InSbSe₄ [#12] was studied in rVV10, where its mean distance from the In site to its 6 nearest neighbours equals 2.822 Å.